First-principles data

r²SCAN+rVV10 with HSE06 band edges gives a Sb-on-Al antisite (Sb_Al) in tetragonal Al2SbAs in P-4m2 a zero phonon line (hole capture at charge 0) of 0.89 eV, a relaxation energy (hole capture at charge 0) of 0.18 eV, a mean phonon energy (hole capture at charge 0) of 25 meV, a lower bound on the Huang Rhys factor (hole capture at charge 0) of 7.1, a classical barrier to nonradiative capture (hole capture at charge 0) of 0.72 eV and an emission peak if radiative (hole capture at charge 0) of 0.71 eV.
r²SCAN with HSE06 band edges predicts that a Zn-site vacancy (V_Zn) in monoclinic Zn3MgO4 in Cm (site 2a at 0.5 0 0.49) (remark: further charges may be stable) has a zero phonon line (electron capture at charge -1) of 1.25 eV, a relaxation energy (electron capture at charge -1) of 0.64 eV, a mean phonon energy (electron capture at charge -1) of 57 meV, a lower bound on the Huang Rhys factor (electron capture at charge -1) of 11.4, a classical barrier to nonradiative capture (electron capture at charge -1) of 0.14 eV and an emission peak if radiative (electron capture at charge -1) of 0.61 eV.
r²SCAN with HSE06 band edges predicts that a Pd-on-Cu antisite (Pd_Cu) in orthorhombic PdCuSbS3 in P2_12_12_1 has a zero phonon line (hole capture at charge -1) of 0.78 eV, a relaxation energy (hole capture at charge -1) of 0.11 eV, a mean phonon energy (hole capture at charge -1) of 20 meV and an emission peak if radiative (hole capture at charge -1) of 0.66 eV.
r²SCAN with HSE06 band edges predicts that Br on O's site in SrBiO2Br in Cmcm (remark: further charges may be stable) has a zero phonon line (hole capture at charge 0) of 2.98 eV, a relaxation energy (hole capture at charge 0) of 1.41 eV, a mean phonon energy (hole capture at charge 0) of 29 meV, a classical barrier to nonradiative capture (hole capture at charge 0) of 0.44 eV, an emission peak if radiative (hole capture at charge 0) of 1.57 eV and an emission width at 300 K (hole capture at charge 0) of 0.67 eV.
r²SCAN with HSE06 band edges gives an O-site vacancy (V_O) in triclinic lithium ditungstate in P-1 (site 2i at 0.08 0.71 0.87) a zero phonon line (hole capture at charge +1) of 3.29 eV, a relaxation energy (hole capture at charge +1) of 1.27 eV, a mean phonon energy (hole capture at charge +1) of 71 meV, a lower bound on the Huang Rhys factor (hole capture at charge +1) of 18.0, a classical barrier to nonradiative capture (hole capture at charge +1) of 0.80 eV and an emission peak if radiative (hole capture at charge +1) of 2.02 eV.
r²SCAN with HSE06 band edges predicts that interstitial Ni in YAl3N4 in Cm (remark: further charges may be stable) has a zero phonon line (electron capture at charge +1) of 1.98 eV, a relaxation energy (electron capture at charge +1) of 0.62 eV, a mean phonon energy (electron capture at charge +1) of 72 meV, a lower bound on the Huang Rhys factor (electron capture at charge +1) of 8.6, a classical barrier to nonradiative capture (electron capture at charge +1) of 0.74 eV and an emission peak if radiative (electron capture at charge +1) of 1.36 eV.
r²SCAN with HSE06 band edges gives the Cu interstitial (Cu_i) in rhombohedral tellurium trioxide in R-3c (remark: further charges may be stable) a zero phonon line (electron capture at charge +3) of 1.67 eV, a relaxation energy (electron capture at charge +3) of 0.80 eV, a mean phonon energy (electron capture at charge +3) of 55 meV and a lower bound on the Huang Rhys factor (electron capture at charge +3) of 14.7.
r²SCAN with HSE06 band edges predicts that a F substitutional on S (F_S) in monoclinic Ga2Ag2SeS3 in C2 (site 4c at 0.25 0.23 0.29) has a zero phonon line (hole capture at charge -1) of 1.24 eV, a relaxation energy (hole capture at charge -1) of 0.39 eV, a mean phonon energy (hole capture at charge -1) of 21 meV, a lower bound on the Huang Rhys factor (hole capture at charge -1) of 18.3, a classical barrier to nonradiative capture (hole capture at charge -1) of 0.46 eV and an emission peak if radiative (hole capture at charge -1) of 0.85 eV.
DFT-HSE06 predicts that the Ti interstitial (Ti_i) in zinc blende ZnSe in F-43m (remark: further charges may be stable) has a zero phonon line (hole capture at charge +1) of 1.60 eV, a relaxation energy (hole capture at charge +1) of 0.27 eV, a mean phonon energy (hole capture at charge +1) of 25 meV, a lower bound on the Huang Rhys factor (hole capture at charge +1) of 10.7, a classical barrier to nonradiative capture (hole capture at charge +1) of 1.63 eV and an emission peak if radiative (hole capture at charge +1) of 1.33 eV.
r²SCAN with HSE06 band edges gives the H interstitial (H_i) in tetragonal CdBeGe2P4 in I-4 a zero phonon line (electron capture at charge 0) of 0.96 eV, a relaxation energy (electron capture at charge 0) of 0.46 eV, a mean phonon energy (electron capture at charge 0) of 74 meV, a classical barrier to nonradiative capture (electron capture at charge 0) of 0.14 eV, an emission peak if radiative (electron capture at charge 0) of 0.50 eV and an emission width at 300 K (electron capture at charge 0) of 0.46 eV.
r²SCAN with HSE06 band edges predicts that a Si-on-N antisite (Si_N) in beta-silicon nitride (site 2c at 1/3 2/3 0.25) (remark: further charges may be stable) has a zero phonon line (hole capture at charge -1) of 4.28 eV, a relaxation energy (hole capture at charge -1) of 0.73 eV, a mean phonon energy (hole capture at charge -1) of 86 meV, a lower bound on the Huang Rhys factor (hole capture at charge -1) of 8.5 and an emission peak if radiative (hole capture at charge -1) of 3.55 eV.
r²SCAN+rVV10 with HSE06 band edges predicts that a Cr substitutional on Pt (Cr_Pt) in orthorhombic Pt3Rb2S4 in Fmmm (site 8e at 0.25 0.25 0) (remark: further charges may be stable) has a zero phonon line (electron capture at charge +1) of 1.91 eV, a relaxation energy (electron capture at charge +1) of 0.29 eV, a mean phonon energy (electron capture at charge +1) of 13 meV, a lower bound on the Huang Rhys factor (electron capture at charge +1) of 23.0, a classical barrier to nonradiative capture (electron capture at charge +1) of 2.22 eV and an emission peak if radiative (electron capture at charge +1) of 1.61 eV.
r²SCAN+rVV10 with HSE06 band edges predicts that Te vacancy in Mg3CdTe4 in P-4m2 (site 2g at 0 0.5 0.63) has a zero phonon line (hole capture at charge +1) of 1.52 eV, a mean phonon energy (hole capture at charge +1) of 12 meV and a classical barrier to nonradiative capture (hole capture at charge +1) of 0.13 eV.
r²SCAN with HSE06 band edges gives interstitial O (O_i) in monoclinic Ti3Ca2O8 in C2/m (remark: further charges may be stable) a zero phonon line (electron capture at charge -1) of 2.34 eV, a relaxation energy (electron capture at charge -1) of 1.47 eV, a mean phonon energy (electron capture at charge -1) of 68 meV, a lower bound on the Huang Rhys factor (electron capture at charge -1) of 21.5, a classical barrier to nonradiative capture (electron capture at charge -1) of 0.13 eV and an emission peak if radiative (electron capture at charge -1) of 0.87 eV.
r²SCAN with HSE06 band edges gives a substitutional F dopant (F_Si) in diamond cubic silicon a zero phonon line (hole capture at charge 0) of 0.58 eV, a relaxation energy (hole capture at charge 0) of 0.14 eV, a mean phonon energy (hole capture at charge 0) of 35 meV, a lower bound on the Huang Rhys factor (hole capture at charge 0) of 4.0, a classical barrier to nonradiative capture (hole capture at charge 0) of 0.35 eV and an emission peak if radiative (hole capture at charge 0) of 0.44 eV.
r²SCAN+rVV10 with HSE06 band edges predicts that an O substitutional on Sb (O_Sb) in cubic Al4SbAs3 in P-43m has a zero phonon line (hole capture at charge 0) of 1.15 eV, a relaxation energy (hole capture at charge 0) of 0.44 eV, a mean phonon energy (hole capture at charge 0) of 32 meV, a lower bound on the Huang Rhys factor (hole capture at charge 0) of 13.7, a classical barrier to nonradiative capture (hole capture at charge 0) of 0.29 eV and an emission peak if radiative (hole capture at charge 0) of 0.71 eV.
r²SCAN with HSE06 band edges gives Lu on Ga's site in Lu5GaS9 in P-1 a zero phonon line (electron capture at charge +1) of 1.89 eV, a relaxation energy (electron capture at charge +1) of 0.63 eV, an emission peak if radiative (electron capture at charge +1) of 1.26 eV and an emission width at 300 K (electron capture at charge +1) of 0.44 eV.
r²SCAN with HSE06 band edges predicts that a Te substitutional on Sb (Te_Sb) in stibiocolumbite (NbSbO4) has a zero phonon line (hole capture at charge -1) of 2.26 eV, a relaxation energy (hole capture at charge -1) of 0.82 eV, a mean phonon energy (hole capture at charge -1) of 51 meV, a classical barrier to nonradiative capture (hole capture at charge -1) of 0.64 eV, an emission peak if radiative (hole capture at charge -1) of 1.44 eV and an emission width at 300 K (hole capture at charge -1) of 0.55 eV.
r²SCAN+rVV10 with HSE06 band edges gives interstitial Cl in tetragonal BiOCl in P4/nmm a zero phonon line (electron capture at charge 0) of 1.96 eV, a relaxation energy (electron capture at charge 0) of 1.09 eV, a mean phonon energy (electron capture at charge 0) of 32 meV, a lower bound on the Huang Rhys factor (electron capture at charge 0) of 33.9, a classical barrier to nonradiative capture (electron capture at charge 0) of 0.17 eV and an emission peak if radiative (electron capture at charge 0) of 0.87 eV.
r²SCAN with HSE06 band edges gives Sb on Te's site in MgTeO4 in P2/c (remark: further charges may be stable) a zero phonon line (electron capture at charge 0) of 1.95 eV, a relaxation energy (electron capture at charge 0) of 1.09 eV, a mean phonon energy (electron capture at charge 0) of 58 meV, a lower bound on the Huang Rhys factor (electron capture at charge 0) of 18.7, a classical barrier to nonradiative capture (electron capture at charge 0) of 0.17 eV and an emission peak if radiative (electron capture at charge 0) of 0.86 eV.
r²SCAN+rVV10 with HSE06 band edges gives interstitial Te (Te_i) in monoclinic bismuth telluroiodide in P2_1/m (remark: further charges may be stable) a zero phonon line (electron capture at charge +1) of 1.08 eV, a relaxation energy (electron capture at charge +1) of 0.24 eV, an emission peak if radiative (electron capture at charge +1) of 0.83 eV and an emission width at 300 K (electron capture at charge +1) of 0.27 eV.
DFT-HSE06 gives interstitial Na in C in Fd-3m (remark: further charges may be stable) a zero phonon line (hole capture at charge 0) of 3.91 eV, a relaxation energy (hole capture at charge 0) of 1.28 eV, a mean phonon energy (hole capture at charge 0) of 58 meV, a lower bound on the Huang Rhys factor (hole capture at charge 0) of 22.3, a classical barrier to nonradiative capture (hole capture at charge 0) of 1.34 eV and an emission peak if radiative (hole capture at charge 0) of 2.62 eV.
r²SCAN with HSE06 band edges gives a S substitutional on F (S_F) in orthorhombic HfBa3F10 in Cmcm (site 8g at 0.16 0.6 0.25) (remark: further charges may be stable) a zero phonon line (electron capture at charge 0) of 4.52 eV, a relaxation energy (electron capture at charge 0) of 1.37 eV, a mean phonon energy (electron capture at charge 0) of 40 meV, a lower bound on the Huang Rhys factor (electron capture at charge 0) of 34.4 and an emission peak if radiative (electron capture at charge 0) of 3.15 eV.
r²SCAN with HSE06 band edges gives a Li substitutional on Cd (Li_Cd) in rhombohedral Rb2CdSe2O6 in R-3m (remark: further charges may be stable) a zero phonon line (electron capture at charge 0) of 4.28 eV, a relaxation energy (electron capture at charge 0) of 1.26 eV, a mean phonon energy (electron capture at charge 0) of 52 meV, a lower bound on the Huang Rhys factor (electron capture at charge 0) of 24.3, a classical barrier to nonradiative capture (electron capture at charge 0) of 1.81 eV and an emission peak if radiative (electron capture at charge 0) of 3.02 eV.